Computed values

Q: What does GGA-PBEsol give for intermetallic MnCo in No. 51?
A: The electronic DOS in a window of about ±0.2 eV centered on the Fermi energy is 0.971 states/eV per atom and the avg. Fermi velocity v$_F$ is 2.808 10⁵ m/s.

Q: What does HSE12s give for intermetallic MgPd$_2$Ag in No. 123?
A: The electronic DOS in a window of about ±0.2 eV centered on the Fermi energy is 0.189 states/eV per atom and the avg. Fermi velocity v$_F$ is 10.10 10⁵ m/s.

Q: What does LAK give for IrPdSi2 in Pmc21 (remark: doubtful: the average over energy may be far from the value at the Fermi level itself, and can even change the other way)?
A: The electronic DOS in a window of about ±0.2 eV centered on the Fermi energy is 0.222 states/eV per atom.

Task: estimate the optB86b-vdW result for intermetallic Mg$_6$RhAg in No. 139.
Answer: electronic DOS in a window of about ±0.2 eV centered on the Fermi energy 0.340 states/eV per atom

Task: estimate the GGA-PBEsol result for intermetallic Ba$_2$PtAu in No. 38 (at a pressure of 6 GPa).
Answer: electronic DOS in a window of about ±0.2 eV centered on the Fermi energy 0.535 states/eV per atom and avg. Fermi velocity v$_F$ 5.475 10⁵ m/s

Task: estimate the r²SCAN result for a (10-10)-oriented surface of intermetallic Mo$_3$Co$_3$Al$_2$ in No. 155 (10.0 Å thick film).
Answer: electronic DOS in a window of about ±0.2 eV centered on the Fermi energy 0.921 states/eV per atom

Q: What does GGA-PBEsol give for intermetallic Nb$_4$Au$_3$ in No. 191 (lattice fixed to that of Nb$_4$Cu$_3$) (remark: doubtful)?
A: The electronic DOS in a window of about ±0.2 eV centered on the Fermi energy is 0.705 states/eV per atom.

Task: estimate the LDA result for intermetallic V$_5$Ru$_3$ in No. 123.
Answer: electronic DOS in a window of about ±0.2 eV centered on the Fermi energy 1.107 states/eV per atom

Task: estimate the r²SCAN+D3(BJ) result for In2AlSe4 in I-4.
Answer: electronic DOS in a window of about ±0.2 eV centered on the Fermi energy 0.331 states/eV per atom

Task: estimate the LAK result for Pd$_2$PtTe$_3$Se$_3$ in No. 146.
Answer: electronic DOS in a window of about ±0.2 eV centered on the Fermi energy 0.390 states/eV per atom

Q: What does LDA give for a (110)-oriented surface of intermetallic CaZrIr$_2$ in No. 123 (4.5 Å thick film)?
A: The electronic DOS in a window of about ±0.2 eV centered on the Fermi energy is 0.617 states/eV per atom.

Task: estimate the r²SCAN-L result for β-tungsten diphosphide (under +2.25% shear between [010] and [100]).
Answer: electronic DOS in a window of about ±0.2 eV centered on the Fermi energy 0.179 states/eV per atom